Computed values

Sc5HfC4 (C2/m) was studied in r2SCAN, harmonic, at constant volume, where its molar heat capacity at constant volume at 298 K (harmonic, r²SCAN) equals 200 J/(mol K).
Within r2SCAN, TaRu7 (P-6m2) is found to have a hull distance of 39 meV/atom, a cohesive energy E_c of 6.60 eV atom⁻¹, a density of states at the Fermi energy of 1.02 per eV per atom, a γ_band of 19.20 mJ/(mol K²), a ρ of 13.16 g/cm³ and a formation energy with SOC of -0.098 eV atom⁻¹.
Ta2V4Ge3C3 (C2/c) was studied in r2SCAN, where its hull distance equals 10 meV/atom, its cohesive energy E_c equals 6.29 eV atom⁻¹, its density of states at the Fermi energy equals 0.50 per eV per atom, its γ_band equals 14.0 mJ/(mol K²), its ρ equals 9.04 g/cm³ and its formation energy with SOC equals -0.530 eV atom⁻¹.
Within PBEsol+DMFT, Pd₃In (Fm-3m, #225) (with the lattice vectors of Pd₃Al) is found to have a γ of 3.068 mJ/(mol K²).